{"formula": "diiridium trisulfide", "sg": "Pbcn, no. 60", "case": "Ir–S antisite pair, charge: 0", "xc": "DFT-r2SCAN", "energy to exchange two nearby atoms [eV]": 5.12}
{"formula": "Fe6GaSi", "sg": "P4/mmm, no. 123", "case": "Ga–Si antisite pair, charge: 0", "xc": "DFT-r2SCAN", "energy to exchange two nearby atoms [eV]": 0.05}
{"formula": "Mg3CdO4", "sg": "Pmn21, no. 31", "case": "Cd–Mg antisite pair, charge: 0", "xc": "DFT-r2SCAN", "energy to exchange two nearby atoms [eV]": 0.17}
{"formula": "La5Si3", "sg": "I4/mcm, no. 140", "case": "La–Si antisite pair, charge: 0", "xc": "DFT-r2SCAN", "energy to exchange two nearby atoms [eV]": 2.84}